[DFT (r2SCAN)] CoTeSe [#198]: modulus of elasticity in shear = 50.7 GPa, Young's modulus E = 124 GPa, Poisson's ratio ν = 0.22, density = 7.62 g/cm³, bulk modulus B = 75.3 GPa, AU = 0.00
[hybrid DFT (HSE06)] LN-type zinc metastannate: theoretical smallest valence-to-conduction band separation at the same k-point = 3.20 eV, theoretical band gap with SOC = 3.19 eV, density = 6.87 g/cm³, energy relative to competing phases = 42 meV atom⁻¹ [observed: band gap 3.4 eV]